Computed values

| Formula | Space group | Theory | Result |
|---|---|---|---|
| Cr2B9P13 | R3m | hybrid DFT (HSE06) | cell volume (hexagonal axes) 877.0 Å³; number of formula units Z 3; volume per atom 12.18 Å³ |
| CeSiBO5 | P31 | hybrid DFT (HSE06) | volume of the unit cell 271.7 Å³; number of formula units Z 3; volume per atom 11.32 Å³ |
| Mg2Zn2STe3 | Pmm2 | PBEsol0+SOC | volume of the conventional unit cell 221.5 Å³; number of formula units Z 1 |
| V4TaIr5 | P4/mmm | DFT (PBEsol) | cell volume (10 atoms) 138.9 Å³ |
| AgBr2 | C2/m | DFT (LDA) | conventional cell volume 152.0 Å³; number of formula units Z 2; volume per atom 25.33 Å³ |
| Bi4TeSe3S2 | Cm | r2SCAN+D3(BJ) | cell volume 580.2 Å³; number of formula units Z 2 |
| ScTi3N4 | Cmmm | DFT (r2SCAN) | unit cell volume (Z = 2) 157.8 Å³; volume per atom 9.860 Å³ |
| Mo2RhCo | P4/mmm | DFT (r2SCAN) | volume of the conventional unit cell 54.37 Å³; number of formula units Z 1; volume per atom 13.59 Å³ |
| Sr2Ni2Cd | C2/c | DFT (PBE) | cell volume V 478.0 Å³; number of formula units Z 4 |
| Nb4GaC2As | P-6m2 | DFT (r2SCAN) | volume of the unit cell (Z = 1) 115.5 Å³ |
| AcInSe3 | C2/m | r2SCAN+rVV10 | unit-cell volume (20 atoms) 596.8 Å³; volume per atom 29.84 Å³ |
| PdTa2S4Se2 | C2/m | r2SCAN+D3(BJ) | unit cell volume 364.0 Å³; number of atoms in the cell 18; volume per atom 20.22 Å³ |
| CdHg6SeTe6 | Imm2 | DFT (PBEsol) | cell volume V (28 atoms) 939.2 Å³; volume per atom 33.54 Å³ |
| Pb2SnHfO6 | P4mm | DFT (PBE) | volume of the conventional unit cell (10 atoms) 143.9 Å³ |
| Sr5H(PO4)3 | P63/m | DFT (r2SCAN) | cell volume V (Z = 2) 598.1 Å³ |
| TaN | Amm2 | DFT (r2SCAN) | cell volume V (Z = 10) 223.0 Å³ |
| HfZrTi2Ge2 | Fmm2 | DFT (PBEsol) | conventional cell volume 416.8 Å³; number of formula units Z 4 |
| ordered Cd0.8Hg0.2Te | P3m1 | Stillinger-Weber (force field) | cell volume 678.5 Å³; number of atoms in the cell 20 |
| zinc-blende ZnO | - | DFT (PBEsol) | unit cell volume 94.21 Å³; number of formula units Z 4 |
| NaCl-type ThP | - | DFT (r2SCAN) | volume of the conventional unit cell (Z = 4) 202.2 Å³ |
| Sn2CO6 | C222 | DFT (LDA) | cell volume V 279.2 Å³; number of formula units Z 2 |
| CrAl3Ga | R-3m | DFT (r2SCAN) | unit cell volume (hexagonal axes) 269.4 Å³; number of formula units Z 3 |
| NiTeSe4 | P-1 | r2SCAN+rVV10 | volume of the unit cell (6 atoms) 136.4 Å³ |
| Li7Si2 | P-6m2 | DFT (r2SCAN) | cell volume 133.2 Å³; number of formula units Z 1 |